formula	space group	system	method	remark	result
Al2O3	Pm	-	DFT-r2SCAN	-	energy separation between the two highest valence bands 0.16 eV
CdP2(010) covered by cubic NbN(100)	-	-	r2SCAN+rVV10 with HSE06 band edges	this method failed a lab check: a barrier's change between two metals on one substrate	φ_Bn 1.33 eV; φ_Bp 0.790 eV
MgCd3Pd6Si2	R3m	-	r2SCAN+rVV10	doubtful: it includes the strain energy of another functional's geometry	enthalpy of mixing ΔH_mix from the R-3m end members Mg2Pd3Si and Cd2Pd3Si -3.408 meV atom⁻¹
Na2Cu4S3	C2/m	Mg on Cu's site, site 4i at 0.48 0 0.62, in the growth that favours it most	r2SCAN with HSE06 band edges	further charges may be stable	formation energy for E_F in the middle of the band gap 1.40 eV
HfLaB4	P6/mmm	-	DFT-r2SCAN	-	worst-axis ρ_0λ 24.0 ×10⁻¹⁶ Ω m²
Ni15Fe4Mn	P4/mmm	-	DFT-r2SCAN	-	magnetisation μ_0M 1.43 T; spin polarization of the density of states at the Fermi level -45 %
PtMgSc3P5	P3m1	-	r2SCAN+rVV10	-	calculated band gap 0.0 eV
Al2ZnPt3Zr3	Amm2	-	DFT-r2SCAN	-	imaginary part of the interband dielectric function at 3 eV 13; imaginary part of the interband dielectric function at 5 eV 11
ordered Cs0.5Rb0.5ScO2	P4/nmm	-	DFT-HSE06	-	calculated band gap 5.3 eV
ErCo6Ge6	P6/mmm	-	DFT-r2SCAN	-	5d-projected electron count per Er site in the occupied bands 2.5; Er 5d-band center vs. E_F (occupied states) -4.00 eV; 3d-projected electron count per Co site in the occupied bands 8.0; Co 3d-band center vs. E_F (occupied states) -1.94 eV; 4s-projected electron count per Ge site in the occupied bands 1.4; Ge 4s-band center vs. E_F (occupied states) -9.35 eV
silver manganese phosphate (AgMnPO4)	P-1	-	r2SCAN+U	-	single-crystal elastic constant C11 90.7 GPa; single-crystal elastic constant C12 64.8 GPa; single-crystal elastic constant C13 60.5 GPa; single-crystal elastic constant C22 213 GPa; single-crystal elastic constant C23 103 GPa; single-crystal elastic constant C33 162 GPa
ordered CaIn0.5Ga0.5	P4/mmm	-	DFT-r2SCAN	-	single-crystal elastic constant C11 55.2 GPa; single-crystal elastic constant C12 31.8 GPa; single-crystal elastic constant C13 32.9 GPa; single-crystal elastic constant C33 53.7 GPa; single-crystal elastic constant C44 42.9 GPa; single-crystal elastic constant C66 41.9 GPa
AlPd3	P4/mbm	-	DFT (LDA)	-	DOS within ~0.4 eV of E_F 0.637 states/eV per atom
In2GeS	I-42d	-	r2SCAN+rVV10	-	average frequency weighted by the In partial VDOS 112 cm⁻¹; average frequency weighted by the Ge partial VDOS 178 cm⁻¹; average frequency weighted by the S partial VDOS 220 cm⁻¹
Zr2MoSi6	C222	-	DFT-r2SCAN	-	DOS within ~0.2 eV of E_F 0.240 states/eV per atom
Zr4CoNiP2	Pm	-	DFT-r2SCAN	-	single-crystal elastic constant C46 7.3 GPa
NiCo5Te12	C2/m	-	r2SCAN+rVV10	-	Ni-site V_zz 1.39 ×10²¹ V/m²; η_Q(Ni) 0.05; size of the Ni NMR quadrupolar coupling C_Q 5.43 MHz; highest ν_NQR(Ni) 2.72 MHz
CuRh4Sr2Sb3	P-4m2	neutral krypton interstitial (Kr_i), 30-atom supercell, referenced to the pure elements	DFT-PBEsol	doubtful: it relaxed to a cell whose proportions differ from the given one's by over 8%	formation energy E_f 5.2 eV
MoP2O7	C2	-	r2SCAN+U	-	m_e*[010] 3.1 m₀; electron effective mass m_e* along the a direction 3.2 m₀; effective mass of electrons along the ab-plane normal 29 m₀
Pd5AgBi	P4/mmm	-	DFT-r2SCAN	-	C_abs/V of a small sphere in water (400–700 nm) 18 μm²/μm³; C_abs/V of a small sphere in water (700–1350 nm) 4.9 μm²/μm³
potassium hexabromostannate (K2SnBr6)	P4/mnc	-	r2SCAN+rVV10	-	electron effective mass m_n* (density of states) 0.48 m₀; electron effective density of states (Nc) at 300 K 8.3e+18 cm⁻³; splitting between the lowest and second-lowest conduction bands 0.85 eV; hole effective mass m_h* 1.8 m₀; hole DOS mass m_dh 3.6 m₀; VB effective density of states at 300 K 1.7e+20 cm⁻³
Heusler SnTiCo2	Fm-3m	-	DFT-r2SCAN	-	imaginary part of the interband dielectric function at 0.5 eV 8.9; imaginary part of the interband dielectric function at 0.75 eV 7.6; imaginary part of the interband dielectric function at 1 eV 7.2; imaginary part of the interband dielectric function at 1.25 eV 11; imaginary part of the interband dielectric function at 1.5 eV 11; imaginary part of the interband dielectric function at 2 eV 25
La2FePtSi4	Amm2	-	DFT-r2SCAN	-	worst-axis ρ_0λ 32.5 ×10⁻¹⁶ Ω m²
GaPd2La (10-10)	R-3m	film thickness 7.6 Å	DFT-r2SCAN	-	workfunction 3.2 eV